{"compound": "LiNbO3-type zinc metastannate", "space_group": "R3c", "method": "PBEsol, with HSE06's band energies", "acoustic phonon contribution to electron resistivity (to the nearest 5%) [%]": 5, "momentum relaxation time τ_m of electrons [fs]": 33, "electron mobility along the highest-mobility axis (full matrix elements) [cm²/(V s)]": 250, "n-type Seebeck coefficient magnitude predicted by that model for 10¹⁸ carriers/cm³ [μV K⁻¹]": 270, "DOS effective mass m*_d of electrons with HSE06 band energies [m_0]": 0.24, "ab-plane electron mobility μ_e for tetragonal, trigonal or hexagonal symmetry [cm²/(V s)]": 250}
{"compound": "stannite CuInSe4Zn2", "method": "PBEsol, with HSE06's band energies", "acoustic phonon contribution to electron resistivity (to the nearest 5%) [%]": 0.00, "momentum relaxation time τ_m of electrons [fs]": 130, "electron mobility along the highest-mobility axis (full matrix elements) [cm²/(V s)]": 2000, "n-type Seebeck coefficient magnitude predicted by that model for 10¹⁸ carriers/cm³ [μV K⁻¹]": 200, "DOS effective mass m*_d of electrons with HSE06 band energies [m_0]": 0.12, "ab-plane electron mobility μ_e for tetragonal, trigonal or hexagonal symmetry [cm²/(V s)]": 2000}
{"compound": "stannite-type CuGaS4Zn2", "method": "PBEsol, with HSE06's band energies", "acoustic phonon contribution to electron resistivity (to the nearest 5%) [%]": 0.00, "momentum relaxation time τ_m of electrons [fs]": 69, "electron mobility along the highest-mobility axis (full matrix elements) [cm²/(V s)]": 570, "n-type Seebeck coefficient magnitude predicted by that model for 10¹⁸ carriers/cm³ [μV K⁻¹]": 250, "DOS effective mass m*_d of electrons with HSE06 band energies [m_0]": 0.20, "ab-plane electron mobility μ_e for tetragonal, trigonal or hexagonal symmetry [cm²/(V s)]": 570}